Computed values

Compound, Symmetry, System, Theory, Result
CuNiO2, "C2/m, monoclinic", under biaxial strain of +0.5% in the (001) plane, DFT (PBEsol), lowest zone-center optical phonon frequency (negative if imaginary) 126.8 cm⁻¹
C10H16Cl4CoN6O2, C2/c, -, r2SCAN+rVV10, average partial charge on cobalt by Bader partitioning 1.15 e; average partial charge on carbon by Bader partitioning 0.80 e; average partial charge on oxygen by Bader partitioning -1.25 e; average partial charge on nitrogen by Bader partitioning -1.33 e; average partial charge on hydrogen by Bader partitioning 0.26 e; average partial charge on chlorine by Bader partitioning -0.69 e
AcAgOS, "P4/nmm, tetragonal", -, DFT (PBEsol), CBM effective mass 0.22 mₑ
Y2ScHf3N6, C2/m, -, r2SCAN meta-GGA, L* value 86; colour parameter a* -3; b* 96; chroma (C*ab) 96